First-principles data

CaIr3Ge7 (space group R-3c) was studied in DFT (r2SCAN), where its L* (CIELAB colour) equals 75, its color coordinate a* equals 0.00, its CIE b* equals 0.00 and its chroma C* equals 0.00. Within DFT (r2SCAN), MgPd8Al2 (space group Immm) is found to have a L* (CIELAB colour) of 81, a color coordinate a* of 0.00, a CIE b* of 0.00 and a chroma C* of 0.00. IrBi2AgO6 (space group R3, rhombohedral) was studied in DFT (r2SCAN), where its L* (CIELAB colour) equals 50, its color coordinate a* equals 1, its CIE b* equals 0.00 and its chroma C* equals 1. Within DFT (r2SCAN), V6WMn2 (space group C2/m) is found to have a L* (CIELAB colour) of 82, a color coordinate a* of -1, a CIE b* of 2 and a chroma C* of 2. Within DFT (r2SCAN), Sn5Ga2La4 (space group P2/m, monoclinic) is found to have a L* (CIELAB colour) of 76, a color coordinate a* of -1, a CIE b* of 1 and a chroma C* of 1. Within DFT (r2SCAN), NiNbTaP (space group P2_1/m, monoclinic) is found to have a L* (CIELAB colour) of 77, a color coordinate a* of 1, a CIE b* of 2 and a chroma C* of 2. Sn3Y4 (space group I-43d, cubic) was studied in DFT (r2SCAN), where its L* (CIELAB colour) equals 73, its color coordinate a* equals 1, its CIE b* equals 7 and its chroma C* equals 7. LaYW2C3 (space group Cm) was studied in DFT (r2SCAN), where its L* (CIELAB colour) equals 71, its color coordinate a* equals 6, its CIE b* equals 3 and its chroma C* equals 7. Within DFT (r2SCAN), Cu5PdSi2 (space group Immm, orthorhombic) is found to have a L* (CIELAB colour) of 78, a color coordinate a* of 7, a CIE b* of 6 and a chroma C* of 9. Within DFT (r2SCAN), Sc4Sb2AsS (space group P2/m) is found to have a L* (CIELAB colour) of 68, a color coordinate a* of -1, a CIE b* of -4 and a chroma C* of 4. Within DFT (r2SCAN), Au4CaBa2Ge3 (space group P-4m2, tetragonal) is found to have a L* (CIELAB colour) of 78, a color coordinate a* of 0.00, a CIE b* of 1 and a chroma C* of 1. Within DFT (r2SCAN), ordered RhSn0.5Ge0.5 (space group Pmmn, orthorhombic) is found to have a L* (CIELAB colour) of 78, a color coordinate a* of 1, a CIE b* of 5 and a chroma C* of 5. Within DFT (r2SCAN), AlMoHf6 (space group I4/mmm, tetragonal) is found to have a L* (CIELAB colour) of 79, a color coordinate a* of 2, a CIE b* of 2 and a chroma C* of 3. Within DFT (r2SCAN), Sn2PdRhLa (space group P4/nmm, tetragonal) is found to have a L* (CIELAB colour) of 77, a color coordinate a* of -1, a CIE b* of 11 and a chroma C* of 11. NbTa2Hf (space group Immm, orthorhombic) was studied in DFT (r2SCAN), where its L* (CIELAB colour) equals 75, its color coordinate a* equals 11, its CIE b* equals 7 and its chroma C* equals 13. In3Rh5 (space group Cmmm, orthorhombic) was studied in DFT (r2SCAN), where its L* (CIELAB colour) equals 80, its color coordinate a* equals 3, its CIE b* equals 3 and its chroma C* equals 4. Within DFT (r2SCAN), Al2AgMg (space group Cmcm, orthorhombic) is found to have a L* (CIELAB colour) of 84, a color coordinate a* of 3, a CIE b* of -6 and a chroma C* of 7. BiAu2Pd3 (space group Cmmm, orthorhombic) was studied in DFT (r2SCAN), where its L* (CIELAB colour) equals 82, its color coordinate a* equals -3, its CIE b* equals 1 and its chroma C* equals 3. Within DFT (r2SCAN), In3AuAgPtY3 (space group P-6, hexagonal) is found to have a L* (CIELAB colour) of 78, a color coordinate a* of 4, a CIE b* of 7 and a chroma C* of 8. PdIrNi2 (space group P4/mmm, tetragonal) was studied in DFT (r2SCAN), where its L* (CIELAB colour) equals 90, its color coordinate a* equals 0.00, its CIE b* equals 3 and its chroma C* equals 3. Within DFT (r2SCAN), Rh6Mg5La (space group Cmmm, orthorhombic) is found to have a L* (CIELAB colour) of 80, a color coordinate a* of 0.00, a CIE b* of 4 and a chroma C* of 4. Within DFT (r2SCAN), Ca4MgGa2 (space group R-3m) is found to have a L* (CIELAB colour) of 74, a color coordinate a* of 4, a CIE b* of -10 and a chroma C* of 11. Within DFT (r2SCAN), Ca2Rh4GeP3 (space group P-4m2) is found to have a L* (CIELAB colour) of 77, a color coordinate a* of 2, a CIE b* of 10 and a chroma C* of 10. Be3Ni2Co (space group Cmmm, orthorhombic) was studied in DFT (r2SCAN), where its L* (CIELAB colour) equals 80, its color coordinate a* equals 0.00, its CIE b* equals 1 and its chroma C* equals 1. Within DFT (r2SCAN), Mo4P3 (space group Pnma, orthorhombic) is found to have a L* (CIELAB colour) of 78, a color coordinate a* of 1, a CIE b* of 1 and a chroma C* of 1. Rh2HfSc (space group Fm-3m, cubic) was studied in DFT (r2SCAN), where its L* (CIELAB colour) equals 67, its color coordinate a* equals 7, its CIE b* equals 7 and its chroma C* equals 10. In3ZnPt2Y3 (space group P-62m, hexagonal) was studied in DFT (r2SCAN), where its L* (CIELAB colour) equals 79, its color coordinate a* equals 2, its CIE b* equals 6 and its chroma C* equals 6. La2NiSn2 (space group C2/m) was studied in DFT (r2SCAN), where its L* (CIELAB colour) equals 72, its color coordinate a* equals 1, its CIE b* equals 0.00 and its chroma C* equals 1. Within DFT (r2SCAN), AlCr8Nb3 (space group R3m, rhombohedral) is found to have a L* (CIELAB colour) of 84, a color coordinate a* of -1, a CIE b* of 2 and a chroma C* of 2. SnAl5Ba5 (space group P-6m2, hexagonal) was studied in DFT (r2SCAN), where its L* (CIELAB colour) equals 75, its color coordinate a* equals 3, its CIE b* equals 1 and its chroma C* equals 4. Co5Fe3 (space group Cmmm, orthorhombic) was studied in DFT (r2SCAN), where its L* (CIELAB colour) equals 77, its color coordinate a* equals 0.00, its CIE b* equals 2 and its chroma C* equals 2. Within DFT (r2SCAN), Cr3VTa2 (space group R-3m, rhombohedral) is found to have a L* (CIELAB colour) of 84, a color coordinate a* of -2, a CIE b* of 0.00 and a chroma C* of 2.